At the DFT (r2SCAN) level, CePt2In2 intermetallic [#11] shows a magnitude of the Ce spin magnetic moment with spin-orbit coupling of 0.87 μB.
At the PBE0 level, C on Al's site next to interstitial H in α-Al2O3 [R-3c] (remark: C_Al–H_i(-4) can rearrange into a lower defect; some electrons of C_Al–H_i(-4) may be the host's own; C_Al–H_i(-4) may not be converged; the host may rearrange around C_Al–H_i(-3)) shows a trap level Et − Ev (-3/-4) of 7.73 eV.
At the hybrid DFT (HSE06) level, manganese titanium sulfide (MnTi2S6) [#164] (remark: the magnetic order is undecided) shows a largest local moment of 3.34 μB and a μ0M of 0.00 T.
At the DFT (r2SCAN) level, Ir6GaAl5 intermetallic [#65] shows a calculated band-gap energy (incl. SOC) of 0.00 eV.
At the DFT (r2SCAN) level, La2Ni4Ge3Sb [#99] shows a cell volume per atom of 18.1 Å³/atom.
According to hybrid DFT (HSE06), bismuth ruthenium sulfide (BiRuS) [#14] has a high-frequency dielectric constant ε∞ of 20.8, a refractive index of 4.56, a double refraction of 0.198, a R (below Eg) of 0.410 and an electronic dipole polarizability of 12.3 Å³ per formula unit.
According to DFT (r2SCAN), Mg4RhPtGe2 [P-6m2] has a volume-normalised absorption cross-section of a small spherical particle in water over 400–700 nm of 17 μm²/μm³ and a volume-normalised absorption cross-section of a small spherical particle in water over 700–1350 nm of 5.1 μm²/μm³.
According to DFT (r2SCAN), V2Mn3Ga3 intermetallic [#71] has a μ0M of 0.36 T and a Fermi-level spin polarization of 1 %.
At the DFT (r2SCAN) level, Ca3P3N7 [#13] shows a K0 of 106 GPa.
According to DFT (r2SCAN), YRuGa4 intermetallic [#11] has a n(Ga 4p) per atom summed over filled states of 2.0 and a Ga 4p-band center vs. EF (occupied states) of -3.44 eV.
At the DFT (r2SCAN) level, a (11-20) slab of TmNi3Ga2 intermetallic [#191] (spin-unpolarized) shows a surface energy γ of 1.77 J/m².
According to r2SCAN+rVV10 and r2SCAN, Sn2SeS [Pmc21] has a k²_max (thickness-shear mode) of 2.4 %, a thin-film piezo coefficient e31f (max.) of 0.35 C/m² and an energy-harvesting figure of merit FOM_max of 0.42 GPa.